DFT results

At the DFT (r2SCAN) level, WCoPt2 (I4/mmm) shows a Drude plasma energy ħΩ_p of 3.71 eV, an rms electron group velocity at E_F of 3.03 ×10⁵ m/s, a ρ·λ of 12.3 ×10⁻¹⁶ Ω m², a lowest Drude plasma frequency of 2.98 eV, a largest principal plasma frequency of 4.02 eV and a best-axis ρλ of 10.6 ×10⁻¹⁶ Ω m².

At the DFT (r2SCAN) level, La2Ni3RuSb4 (P-4m2) shows a Drude plasma energy ħΩ_p of 3.26 eV, an rms electron group velocity at E_F of 4.32 ×10⁵ m/s, a ρ·λ of 22.2 ×10⁻¹⁶ Ω m², a lowest Drude plasma frequency of 2.57 eV, a largest principal plasma frequency of 3.55 eV and a best-axis ρλ of 18.6 ×10⁻¹⁶ Ω m².

According to r²SCAN+rVV10, Ba6Ag2Ga (Fmmm) has a Drude plasma energy ħΩ_p of 2.54 eV, an rms electron group velocity at E_F of 3.37 ×10⁵ m/s, a ρ·λ of 27.5 ×10⁻¹⁶ Ω m², a lowest Drude plasma frequency of 2.39 eV, a largest principal plasma frequency of 2.78 eV and a best-axis ρλ of 23.1 ×10⁻¹⁶ Ω m².

According to DFT (r2SCAN), ZrNbRu2 (P4/mmm) has a Drude plasma energy ħΩ_p of 4.89 eV, an rms electron group velocity at E_F of 4.58 ×10⁵ m/s, a ρ·λ of 10.5 ×10⁻¹⁶ Ω m², a lowest Drude plasma frequency of 4.68 eV, a largest principal plasma frequency of 4.99 eV and a best-axis ρλ of 10.2 ×10⁻¹⁶ Ω m².

According to DFT (r2SCAN), Pr2MgGe2 (P4/mbm) has a Drude plasma energy ħΩ_p of 2.47 eV, an rms electron group velocity at E_F of 4.11 ×10⁵ m/s, a ρ·λ of 34.7 ×10⁻¹⁶ Ω m², a lowest Drude plasma frequency of 2.24 eV, a largest principal plasma frequency of 2.88 eV and a best-axis ρλ of 26.6 ×10⁻¹⁶ Ω m².

According to DFT (r2SCAN), Sc5Pd2 (Cccm) has a Drude plasma energy ħΩ_p of 2.20 eV, an rms electron group velocity at E_F of 2.17 ×10⁵ m/s, a ρ·λ of 23.8 ×10⁻¹⁶ Ω m², a lowest Drude plasma frequency of 1.85 eV, a largest principal plasma frequency of 2.40 eV and a best-axis ρλ of 20.1 ×10⁻¹⁶ Ω m².

At the DFT (r2SCAN) level, HfZr5P6 (C2/m) shows a Drude plasma energy ħΩ_p of 5.93 eV, an rms electron group velocity at E_F of 7.57 ×10⁵ m/s, a ρ·λ of 11.2 ×10⁻¹⁶ Ω m², a lowest Drude plasma frequency of 5.76 eV, a largest principal plasma frequency of 6.12 eV and a best-axis ρλ of 10.6 ×10⁻¹⁶ Ω m².

At the DFT (r2SCAN) level, Ti3Au2Al3 (Pmmm) shows a Drude plasma energy ħΩ_p of 2.63 eV, an rms electron group velocity at E_F of 3.22 ×10⁵ m/s, a ρ·λ of 26.2 ×10⁻¹⁶ Ω m², a lowest Drude plasma frequency of 2.19 eV, a largest principal plasma frequency of 3.22 eV and a best-axis ρλ of 17.7 ×10⁻¹⁶ Ω m².

At the DFT (r2SCAN) level, Ca6Mg7 (R-3m) shows a Drude plasma energy ħΩ_p of 4.24 eV, an rms electron group velocity at E_F of 5.25 ×10⁵ m/s, a ρ·λ of 15.2 ×10⁻¹⁶ Ω m², a lowest Drude plasma frequency of 4.18 eV, a largest principal plasma frequency of 4.27 eV and a best-axis ρλ of 15.2 ×10⁻¹⁶ Ω m².

At the DFT (r2SCAN) level, Ti4Pd (I4/mmm) shows a Drude plasma energy ħΩ_p of 2.91 eV, an rms electron group velocity at E_F of 2.50 ×10⁵ m/s, a ρ·λ of 15.6 ×10⁻¹⁶ Ω m², a lowest Drude plasma frequency of 2.62 eV, a largest principal plasma frequency of 3.04 eV and a best-axis ρλ of 14.2 ×10⁻¹⁶ Ω m².

At the DFT (r2SCAN) level, MgNiPdZn (F-43m) shows a Drude plasma energy ħΩ_p of 6.52 eV, an rms electron group velocity at E_F of 6.93 ×10⁵ m/s, a ρ·λ of 9.36 ×10⁻¹⁶ Ω m² and a spin polarization of the current of 31 %.

At the DFT (r2SCAN) level, Mg3Zn (Cmcm) shows a Drude plasma energy ħΩ_p of 6.18 eV, an rms electron group velocity at E_F of 9.18 ×10⁵ m/s, a ρ·λ of 12.6 ×10⁻¹⁶ Ω m², a lowest Drude plasma frequency of 5.95 eV, a largest principal plasma frequency of 6.32 eV and a best-axis ρλ of 12.0 ×10⁻¹⁶ Ω m².